DFT results

Calculations on TbRhO$_{3}$ (No. 62) with r²SCAN yield a phonon free energy F$_{ph}$(50 K) of 64 meV/atom, a phonon free energy F$_{ph}$(100 K) of 62 meV/atom, a phonon free energy F$_{ph}$(200 K) of 53 meV/atom, a phonon free energy F$_{ph}$(298 K) of 36 meV/atom, a phonon free energy F$_{ph}$(600 K) of -53 meV/atom and a phonon free energy F$_{ph}$(1000 K) of -227 meV/atom.
Calculations on ScHf4N5 (I4/m) with r²SCAN yield a phonon free energy F$_{ph}$(50 K) of 62 meV/atom, a phonon free energy F$_{ph}$(100 K) of 60 meV/atom, a phonon free energy F$_{ph}$(200 K) of 50 meV/atom, a phonon free energy F$_{ph}$(298 K) of 32 meV/atom, a phonon free energy F$_{ph}$(600 K) of -59 meV/atom and a phonon free energy F$_{ph}$(1000 K) of -235 meV/atom.
With r²SCAN, we obtain for Ca3Cu2Zn2As4 (P-3m1) a phonon free energy F$_{ph}$(50 K) of 28 meV/atom, a phonon free energy F$_{ph}$(100 K) of 24 meV/atom, a phonon free energy F$_{ph}$(200 K) of 4 meV/atom, a phonon free energy F$_{ph}$(298 K) of -27 meV/atom, a phonon free energy F$_{ph}$(600 K) of -166 meV/atom and a phonon free energy F$_{ph}$(1000 K) of -410 meV/atom.
With r²SCAN, we obtain for Mn$_{2}$RhSe$_{4}$ (No. 8) a phonon free energy F$_{ph}$(50 K) of 27 meV/atom, a phonon free energy F$_{ph}$(100 K) of 23 meV/atom, a phonon free energy F$_{ph}$(298 K) of -31 meV/atom, a phonon free energy F$_{ph}$(600 K) of -174 meV/atom and a phonon free energy F$_{ph}$(1000 K) of -423 meV/atom.
Calculations on BaVN$_{2}$ (No. 64) with r²SCAN yield a phonon free energy F$_{ph}$(50 K) of 62 meV/atom, a phonon free energy F$_{ph}$(100 K) of 60 meV/atom, a phonon free energy F$_{ph}$(200 K) of 47 meV/atom, a phonon free energy F$_{ph}$(298 K) of 26 meV/atom, a phonon free energy F$_{ph}$(600 K) of -73 meV/atom and a phonon free energy F$_{ph}$(1000 K) of -260 meV/atom.
With r²SCAN, we obtain for Th3Ge2 (P4/mbm) a phonon free energy F$_{ph}$(50 K) of 19 meV/atom, a phonon free energy F$_{ph}$(100 K) of 13 meV/atom, a phonon free energy F$_{ph}$(200 K) of -14 meV/atom, a phonon free energy F$_{ph}$(298 K) of -54 meV/atom, a phonon free energy F$_{ph}$(600 K) of -218 meV/atom and a phonon free energy F$_{ph}$(1000 K) of -496 meV/atom.
Calculations on RbLiTeO$_{3}$·2H$_{2}$O (No. 1) with r²SCAN yield a phonon free energy F$_{ph}$(50 K) of 143 meV/atom, a phonon free energy F$_{ph}$(100 K) of 140 meV/atom, a phonon free energy F$_{ph}$(200 K) of 129 meV/atom, a phonon free energy F$_{ph}$(298 K) of 111 meV/atom, a phonon free energy F$_{ph}$(600 K) of 28 meV/atom and a phonon free energy F$_{ph}$(1000 K) of -128 meV/atom.
Calculations on Ca$_{2}$P$_{2}$S$_{6}$ (No. 14) with r²SCAN yield a phonon free energy F$_{ph}$(50 K) of 47 meV/atom, a phonon free energy F$_{ph}$(100 K) of 45 meV/atom, a phonon free energy F$_{ph}$(200 K) of 30 meV/atom, a phonon free energy F$_{ph}$(298 K) of 7 meV/atom, a phonon free energy F$_{ph}$(600 K) of -105 meV/atom and a phonon free energy F$_{ph}$(1000 K) of -312 meV/atom.